zinc-blende InP (F-43m), Cd on In's site next to a vacancy of In by HSE06 (remark: Cd_In–v_In can rearrange into a lower defect) -> μ_spin(q = -3) 1 μ_B
trigonal CI2La2 (P-3m1) by SevenNet-l3i5+D3(BJ) (machine-learned potential) -> V/N 30.5 A^3/atom
cubic Cl6NaRb2Sb (Fm-3m), Sb-121 Moessbauer spectrometry by r²SCAN+rVV10 -> Sb isomer shift relative to InSb -11.07 mm/s, Sb quadrupole coupling constant 0.00 mm/s
monoclinic AlAsGa2Te3 (Cm) by r²SCAN -> lowest zone-centre optic mode frequency (negative when imaginary) 36.21 cm-1
triclinic CuF8Hg2Ni (P-1) by r²SCAN+U shifted to the HSE06 gap -> photon energy hν at the 1 per micron onset of direct absorption 3.51 eV, calculated absorption threshold measured from the band-gap energy 0.33 eV, photon energy hν at the 10 per micron onset of direct absorption 4.68 eV, direct absorption coefficient at 589 nm 0.00 per μm, theoretical maximum power conversion efficiency of a 0.5 μm thick solar cell from direct absorption 1.2 %
Mg2Zn3STe4 (R3m) by PET-OMat-S (machine-learned potential) -> V/N 29.5 A^3/atom
NiAl3 (C2/m), +2% uniaxial strain along [100] by r²SCAN+rVV10 -> calculated band gap 0.00 eV [experiment: unstrained NiAl3 (Pnma): band gap = 0 eV (metallic, no gap)]
monoclinic BaO2Sn (P2_1/c) by r²SCAN (remark: without LO-TO splitting) -> highest Γ-point phonon frequency 621 cm-1
tetragonal Cl4Cs2F2Nb (I4/mmm) by r²SCAN+rVV10 -> mean Nb spin magnetic moment including the spin polarization it induces 1 μ_B
tetragonal CdPuSb2 (P4/nmm) by r²SCAN+rVV10 -> ⟨q_Bader⟩(Pu) 1.22 e, ⟨q_Bader⟩(Cd) 0.07 e, ⟨q_Bader⟩(Sb) -0.64 e
orthorhombic BaCdO2 (Pnma) by r²SCAN -> Raman shift of the strongest line 205 cm-1, percent of the area under the Raman spectrum due to the strongest band 21, Raman efficiency of the strongest peak 110 ×10⁻⁹ per cm per sr, total Raman scattering efficiency S 530 ×10⁻⁹ per cm per sr, mean optical dielectric constant 4.65
tetragonal Si3Ge(112) [diamond structure (110)]/tetragonal CuAlSe2(110) heterointerface by r²SCAN+rVV10 with dielectric-dependent hybrid r²SCAN band edges (remark: not checked against measurements) -> VBO (Si3Ge relative to CuAlSe2) 1.01 eV, CBO (Si3Ge relative to CuAlSe2) -0.75 eV
trigonal N2ScY (P-3m1), phosphorus-on-nitrogen substitution (P(N)) (next to 6 Y), 1/24 substitution by r²SCAN+D3(BJ)-ATM -> substitution energy 3.37 eV
Ba2CrTe3 (Pnma) by r²SCAN+rVV10 -> tellurium 5p occupation number per atom 5.2, Te 5p-band center vs. EF (occupied states) -2.36 eV
Yb2O2(CN2) (P-3m1), at 300 K by r²SCAN -> lattice thermal conductivity (kL) 8.3 W m-1 K-1, kL (no isotope scattering) 8.4 W m-1 K-1, lattice thermal conductivity κL for 100 nm grains 5.9 W m-1 K-1, lattice thermal diffusivity αL 3.6 mm²/s, constant-volume volumetric heat capacity ρc_v 2.29 MJ/(m³ K), anharmonic linewidth/frequency (heat-capacity-weighted, %) 1.9
orthorhombic CuNbNi6 (Cmmm), at 8 GPa by HSE06 -> V/N 11.0 A^3/atom
tetragonal Cs5CuO2Se (P4/mmm) by r²SCAN+rVV10 -> K0 23 GPa
orthorhombic AlCu2Se2Te (Cmc2_1) by r²SCAN -> total DOS at the Fermi energy calculated with SOC 0.53 per eV per atom
monoclinic Al2BrClS2 (Cm) by HSE06+D3 (remark: without LO-TO splitting) -> highest Γ-point phonon frequency 572 cm-1
monoclinic As4W3 (C2/m) by r²SCAN -> total DOS at the Fermi energy calculated with SOC 0.45 per eV per atom
tetragonal Co4Si2Y (P4_2/mnm) by r²SCAN+SOC -> cobalt orbital moment m_orb for S ∥ c 0.075 μ_B, μ_orb of Co (spins ∥ a) 0.061 μ_B
monoclinic Ge3Se4Sr (Pm) by r²SCAN+rVV10 -> calculated nonpolar reference bandgap 0.50 eV
tetragonal Pt4Sn3Sr2Zn (P-4m2) by r²SCAN -> avg. Bader vol. (Sr) 19.0 Å^3, avg. Bader vol. (Pt) 27.2 Å^3, avg. Bader vol. (Zn) 15.6 Å^3, avg. Bader vol. (Sn) 20.8 Å^3
monoclinic C2H9Cl2N5 (P2_1/c) by r²SCAN -> r²SCAN bandgap excluding SOC 4.21 eV
monoclinic HMn6O12 (Cc) by r²SCAN -> E_form -1.93 eV/atom
hexagonal Al3CsO21Se8 (P-62c) by r²SCAN -> main component Vzz of the EFG tensor at Cs 5.10 ×10²¹ V/m², electric field gradient asymmetry η at the cesium nucleus 0.00, magnitude of the Cs quadrupole coupling constant 0.423 MHz, highest NQR transition frequency for Cs 0.091 MHz, main component Vzz of the EFG tensor at Al -1.51 ×10²¹ V/m², electric field gradient asymmetry η at the aluminum nucleus 0.11
monoclinic Mn2NbNi3O8 (C2/m) by r²SCAN+U -> E_form -1.87 eV/atom
Mg6FeVO8 (Cmmm) by r²SCAN+U -> me*[100] 3.2 m_e, c-axis electron effective mass 15 m_e, effective mass of electrons along the crystallographic b axis 19 m_e
tetragonal Hg2S4SnZn (I-42m) by WC -> calculated band gap 0.55 eV
P6222 TaGe2(0001) on P63/mmc Os(0001) by r²SCAN+rVV10 -> work of interfacial separation 4.92 J/m2, minimum interfacial distance 2.62 Å, ΔΦ (TaGe2 relative to Os) -1.12 eV
monoclinic Ge2I6Sn (C2/m) by r²SCAN+rVV10 -> tin 5s occupation number per atom 2.0, occupied Sn 5s band center relative to the valence band maximum -5.43 eV, tin 5p occupation number per atom 1.7, germanium 4s occupation number per atom 2.0, occupied Ge 4s band center relative to the valence band maximum -6.85 eV, germanium 4p occupation number per atom 1.9
orthorhombic MoO6TeZn (P2_12_12), 2D sheet, thickness 1 layer by sX-LDA -> calculated lowest direct band-gap energy E_dir 4.284 eV